| formula | symmetry | system | theory | remark | result |
|---|---|---|---|---|---|
| Hg₂Mg₂SeTe₃ | Pm | - | r²SCAN | - | cell volume per atom 32.7 A^3/atom |
| HgPbS₂ | R3̄m | - | r²SCAN | - | r2SCAN band gap without spin-orbit coupling 1.66 eV |
| Sn5Pb4Si3 | P3m1 | on the lattice of Sn5Ge4Si3 | HSE06 | - | computed energy band gap 0.00 eV |
| Au2UTe6 | Cmcm | - | r²SCAN+rVV10 | - | mass density 8.99 g/cc; energy above the convex hull of competing phases 150 meV atom⁻¹; cohesive energy 3.44 eV per atom; D(EF) 0.60 per eV per atom |
| Hf₆Sc₂Zr | C2/m | - | r²SCAN | - | product of resistivity and electron mean free path along the least favourable axis 24.4 ×10⁻¹⁶ Ω m² |
| AuInPtSr | R3m | - | r²SCAN | - | hyperbolic spectral bandwidth Δ(ħω) 0.00 eV; mean imaginary part of the interband dielectric function from 800 to 2500 nm 26 |
| PdScZr | P4mm | - | r²SCAN | - | electron occupation of the 3d subshell per scandium atom 1.7; Sc 3d-band center vs. EF (occupied states) -2.03 eV; electron occupation of the 4d subshell per zirconium atom 3.1; Zr 4d-band center vs. EF (occupied states) -1.44 eV; electron occupation of the 4d subshell per palladium atom 9.3; Pd 4d-band center vs. EF (occupied states) -3.69 eV |
| CoGe₂Mg | Cmcm | - | r²SCAN | - | elastic stiffness constant C11 170 GPa; elastic stiffness constant C12 59.5 GPa; elastic stiffness constant C13 99.1 GPa; elastic stiffness constant C22 184 GPa; elastic stiffness constant C23 50.5 GPa; elastic stiffness constant C33 179 GPa |
| MgOSc₂(202̄1) slab | P6₃/mmc | - | r²SCAN+rVV10 | - | surface formation energy 1.30 J m⁻² |
| NaNb3Cl8 | R-3m | - | r²SCAN | - | magnetic moment 0.00 μB/atom |
| Al₂MoO₆ | P4₂/mnm | Al self-interstitial (Alᵢ), defect formation energy minimized over growth conditions | r²SCAN with HSE06 band edges | further charges may be stable | energy of formation for net charge +3 with the electron chemical potential at the VBM -4.48 eV; energy of formation for net charge +2 with the electron chemical potential at the VBM -3.00 eV |
| Pd₄S(110) [P4̄2₁c] deposited on PtSi(011) [Pnma] | - | - | r²SCAN+rVV10 | - | ideal work of separation (W_sep) 3.66 J m⁻²; minimum interfacial distance 2.38 angstrom; ΔΦ (film relative to the substrate) -0.46 eV |
| As₃Ba₆P | Cm | - | PET-OMAD-S (machine-learned potential) | - | bulk modulus B 32 GPa |
| BeTe(110) [F4̄3m]/ZnSnAs₂(110) [I4̄2d] | - | - | r²SCAN+rVV10 | not checked against measurements | valence band discontinuity ΔEv (positive if higher in the film) -0.38 eV; conduction band discontinuity ΔEc (positive if higher in the film) 1.38 eV |
| I₄K₁₀O₃ | I4/mmm | - | HSE06 | - | computed direct gap Eg^dir 2.43 eV; computed band gap with SOC 2.41 eV; computed Eg^dir (with SOC) 2.41 eV |
| Cu₂GeHgTe₄ | P2₁/m | - | r²SCAN+rVV10 | - | bulk modulus B 35 GPa |